Simulation summary

Sn2Si3Ge3 (Pm), +2% uniaxial strain along [001] by GFN1-xTB (tight binding) (remark: without LO-TO splitting) => highest phonon wavenumber at q = 0 (without LO–TO splitting) 360 cm-1
Sc3Pd2Au3 (P-62m) by r2SCAN => width of the hyperbolic frequency range 0.00 eV, mean interband ε″ (800–2500 nm) 39
Cu6PS5Br (R3c) by r2SCAN => mean Cu Bader volume 13.7 Å3, mean P Bader volume 10.3 Å3, mean S Bader volume 20.5 Å3, mean Br Bader volume 29.9 Å3
ordered FeRh2Ga0.5Al0.5 (P4/mmm) by r2SCAN+SOC => magnetic anisotropy constant K -0.080 MJ/m³, magnetic anisotropy ΔE -0.027 meV per magnetic atom, spin magnetization 0.99 T
CsTlI4 (P21/c) by r2SCAN+rVV10 => averaged Cs self-IFC 13 N/m, averaged Tl self-IFC 118 N/m, averaged I self-IFC 46 N/m
Na3Co(CO3)(PO4) (P21) by r2SCAN+U => mean vibrational wavenumber of the Na sublattice 188 cm-1, mean vibrational wavenumber of the Co sublattice 199 cm-1, mean vibrational wavenumber of the C sublattice 1009 cm-1, mean vibrational wavenumber of the P sublattice 643 cm-1, mean vibrational wavenumber of the O sublattice 494 cm-1
(001)-oriented scheelite-type HfSiO4 surface, 2 O termination above HfSi by r2SCAN => γ_surf 1.19 J m-2
ZnAuF5 (P-1), CB electrons by HSE06+SOC => peak thermoelectric power factor per relaxation time at 300 K 11 ×10¹⁰ W/(m K² s), peak thermoelectric power factor per relaxation time at 600 K 21 ×10¹⁰ W/(m K² s), peak thermoelectric power factor per relaxation time at 900 K 22 ×10¹⁰ W/(m K² s)
C7H11NO3S (Cc) by r2SCAN+rVV10 => bulk-to-shear modulus ratio 2.15, longitudinal wave velocity 3.87 km s⁻¹, transverse speed of sound 2.07 km s⁻¹, average sound speed v_avg 2.31 km s⁻¹, Debye temperature (Θ_D) 342 K, minimum lattice thermal conductivity 1.1 W/(m·K)
MnGaGe (I4/mmm) by r2SCAN => wavelength of the dip in R(λ) 480 nm, minimum reflectance of the dip 45 %
MgCdS2 (P-4m2), at 300 K by r2SCAN => 50% thermal conductivity accumulation frequency at 100 nm grain size 67 cm-1, 90% thermal conductivity accumulation frequency at 100 nm grain size 152 cm-1
BaZn2(AsO4)2 (P21/c), As vacancy, site 4e at 0.06 0.09 0.74 by r2SCAN with HSE06 band edges => zero-phonon line for electron capture in charge state +1 2.76 eV, lattice relaxation energy for electron capture by the +1 charge state 1.77 eV, PL band maximum ħω_max for radiative capture of a CBM electron in charge state +1 0.99 eV, PL FWHM (300 K, electron capture, initial charge +1) 0.84 eV
Cu2NiPaO6 (C2/c) by r2SCAN+U => volume 11.0 Å³/atom
BaYAgSe3 (Cmcm) by r2SCAN+rVV10 => principal EFG component V_zz at the Y site 2.40 ×10²¹ V/m², quadrupole asymmetry parameter for yttrium 0.12
Ru2VGa (P4/mmm) by r2SCAN => number of electrons in occupied 4d states per Ru atom 7.4, E_F-referenced center of mass of the occupied Ru 4d partial DOS -3.12 eV, number of electrons in occupied 3d states per V atom 3.7, E_F-referenced center of mass of the occupied V 3d partial DOS -3.07 eV, number of electrons in occupied 4s states per Ga atom 1.0, E_F-referenced center of mass of the occupied Ga 4s partial DOS -7.96 eV
Hf4Co2Al5 (P2/m) by r2SCAN => Co-projected spin moment magnitude from a calculation with spin-orbit coupling 0.83 μ_B